According to PET-MAD-S 1.6 (machine-learned potential), IrAgIn2 (space group Pmmm) (remark: doubtful: it relaxed to a cell whose proportions differ from the given one's by over 8%) has a conventional cell volume (4 atoms) of 72.99 Å³ and a volume per atom of 18.25 Å³. At the revPBE level, tetragonal ordered HgS0.5Se0.5 (space group P-4m2, #115) shows a conventional cell volume of 121.3 Å³ and a number of atoms in the cell of 4. According to PET-OMAD-S (machine-learned potential), NiAs-type titanium arsenide (space group P6_3/mmc, #194) has a conventional cell volume (Z = 2) of 68.20 Å³ and a volume per atom of 17.05 Å³. According to LDA, rhombohedral NaPCO (space group R3m, #160) has a conventional cell volume (hexagonal axes) of 222.0 Å³ and a number of formula units Z of 3. According to r²SCAN+rVV10, trigonal Ge3Te2 (space group P-3m1, #164) has a conventional cell volume of 140.5 Å³ and a number of atoms in the cell of 5. According to r²SCAN, tetragonal BaSr3ZnF10 (space group I4mm, #107) has a conventional cell volume of 451.8 Å³ and a number of formula units Z of 2. According to r²SCAN, tetragonal ScZr2In (space group P4/mmm, #123) has a conventional cell volume of 89.84 Å³ and a number of formula units Z of 1. According to PET-OMat-S+D3(BJ) (machine-learned potential), monoclinic In2Ga2TeSeS2 (space group Cm, #8) has a conventional cell volume of 433.1 Å³ and a number of formula units Z of 2. According to r²SCAN, orthorhombic SrPtAl (space group Pnma, #62) has a conventional cell volume (Z = 4) of 273.0 Å³ and a volume per atom of 22.75 Å³. At the PET-OMat-S+D3(BJ) (machine-learned potential) level, orthorhombic In2Al2GaAs4Sb (space group Imm2, #44) shows a conventional cell volume of 523.3 Å³ and a number of formula units Z of 2. According to PET-OMAD-S+D3(BJ) (machine-learned potential), monoclinic AsOF (space group P2_1, #4) has a conventional cell volume (6 atoms) of 92.26 Å³. At the r²SCAN+U level, tetragonal LiFe2GaRh2O8 (space group P4_32_12, #96) shows a conventional cell volume (Z = 4) of 585.8 Å³ and a volume per atom of 10.46 Å³. According to PBEsol, rhombohedral InBiC3N6 (space group R3c, #161) has a conventional cell volume (hexagonal axes) of 1041 Å³ and a number of formula units Z of 6. According to r²SCAN, tetragonal Sr2GeO4 (strontium orthogermanate) (space group I4/mmm, #139) has a conventional cell volume of 181.6 Å³ and a number of formula units Z of 2. According to PBEsol, Mo (molybdenum) has a conventional cell volume (2 atoms) of 30.67 Å³ and a volume per atom of 15.34 Å³. According to r²SCAN, tetragonal BiGa2O4 (space group I4_1/amd, #141) has a conventional cell volume of 888.7 Å³ and a number of formula units Z of 8. According to PET-OMat-S (machine-learned potential), tetragonal LaNi2B2C (lanthanum nickel borocarbide) (space group I4/mmm, #139) has a conventional cell volume (12 atoms) of 140.5 Å³. At the r²SCAN+U level, GdGaTiO5 (space group Pbam) shows a conventional cell volume (32 atoms) of 369.9 Å³. At the r²SCAN level, orthorhombic V5Re4S (space group Cmcm, #63) shows a conventional cell volume (Z = 4) of 545.2 Å³. At the PET-MAD-S 1.6 (machine-learned potential) level, cubic ScAgCuZn (space group F-43m, #216) shows a conventional cell volume of 255.8 Å³, a number of formula units Z of 4 and a volume per atom of 15.99 Å³. At the HSE06 level, ordered Hf0.5Zr0.5O2 (space group Cmmm, #65) shows a conventional cell volume of 152.0 Å³, a number of atoms in the cell of 12 and a volume per atom of 12.67 Å³. At the HISS level, trigonal Ti5MoAl2C4 (space group P-3m1, #164) shows a conventional cell volume of 147.5 Å³ and a number of atoms in the cell of 12. At the r²SCAN level, triclinic Cs3RbH4Se4 (space group P1, #1) shows a conventional cell volume of 398.0 Å³, a number of atoms in the cell of 12 and a volume per atom of 33.17 Å³. According to r²SCAN+rVV10, tetragonal Cd2SeTe (space group P4/nmm, #129) has a conventional cell volume of 202.9 Å³, a number of formula units Z of 2 and a volume per atom of 25.37 Å³.